Na<sub>5</sub>LiSb<sub>2</sub> (space group P4/mmm) / PBEsol / cell volume V: 200.2 Å³ / number of formula units Z: 1 / volume per atom: 25.02 Å³
SeMoO<sub>6</sub> (space group P6/mmm) / PBEsol / cell volume V: 328.5 Å³ / number of atoms in the cell: 24
Co<sub>3</sub>SeSn<sub>2</sub>S (space group R3m) / SevenNet-l3i5 (machine-learned potential) / cell volume V (hexagonal axes): 346.2 Å³ / number of atoms in the cell: 21
LaAlSeS (space group Pm) / LC-ωPBE+SOC / cell volume V: 93.43 Å³ / number of formula units Z: 1
quartz (SiO<sub>2</sub>) (space group P3<sub>2</sub>21) / rigid-ion Morse (force field) / cell volume V: 114.1 Å³ / number of formula units Z: 3
Ta<sub>4</sub>ZrTi<sub>3</sub>Si<sub>4</sub> (space group C2/m) / PBEsol (remark: doubtful: it relaxed to a cell whose proportions differ from the given one's by over 8%) / cell volume V: 378.3 Å³ / number of formula units Z: 2
Sc<sub>5</sub>Ge<sub>4</sub> (space group Pnma) / r2SCAN / cell volume V (Z = 4): 713.2 Å³ / volume per atom: 19.81 Å³
Co<sub>2</sub>Ga<sub>3</sub> (space group I4/mmm) / r2SCAN / cell volume V (Z = 4): 275.2 Å³
BaLa2ZnTe5 (space group I4/mcm) / SG4 / cell volume V (36 atoms): 1134 Å³
Li<sub>2</sub>ZnSe<sub>2</sub> (space group R3m) / r2SCAN / cell volume V (hexagonal axes, Z = 3): 303.4 Å³ / volume per atom: 20.23 Å³
Rb<sub>2</sub>HfW<sub>3</sub>O<sub>12</sub> (space group R-3m) / r2SCAN+rVV10 / cell volume V (hexagonal axes, Z = 3): 834.8 Å³
Mg2Al3InO8 (space group Cm) / optB88-vdW / cell volume V: 270.4 Å³ / number of formula units Z: 2 / volume per atom: 9.658 Å³
Ag<sub>2</sub>InGeSe<sub>4</sub> (space group Pmn2<sub>1</sub>) / r2SCAN+rVV10 / cell volume V (16 atoms): 424.8 Å³
SrAlF<sub>5</sub> (space group P2<sub>1</sub>/c) / r2SCAN / cell volume V: 707.8 Å³ / number of formula units Z: 8
Rh<sub>4</sub>NiAgAl<sub>6</sub> (space group C2/m) / SOGGA11 / cell volume V: 333.3 Å³ / number of atoms in the cell: 24
KAlO2 (space group Pna21) / r2SCAN / cell volume V (16 atoms): 232.5 Å³
Sc2SiBr2 (space group P-3m1) / r2SCAN / cell volume V: 127.0 Å³ / number of formula units Z: 1
Sr2RuH6 (space group Fm-3m) / r2SCAN / cell volume V (36 atoms): 437.4 Å³
MgCu<sub>2</sub>HfO<sub>4</sub> (space group P-6m2) / PET-OMat-S (machine-learned potential) / cell volume V (Z = 1): 98.67 Å³ / volume per atom: 12.33 Å³
Zn<sub>3</sub>Ge<sub>7</sub>P<sub>6</sub> (space group I-43m) / r2SCAN / cell volume V: 1322 Å³ / number of formula units Z: 4
WRe<sub>8</sub>C (space group P3m1) / r2SCAN / cell volume V (20 atoms): 277.8 Å³ / volume per atom: 13.89 Å³
HfNbPd (space group P4/nmm) / HSE06 / cell volume V: 108.9 Å³ / number of atoms in the cell: 6
ThMg<sub>2</sub>Ge<sub>2</sub> (space group P4/mmm) / r2SCAN / cell volume V: 107.2 Å³ / number of atoms in the cell: 5
Cu<sub>3</sub>AgCd<sub>2</sub>Si<sub>2</sub>Te<sub>8</sub> (space group C2) / PET-OMat-S (machine-learned potential) / cell volume V: 945.7 Å³ / number of atoms in the cell: 32 / volume per atom: 29.55 Å³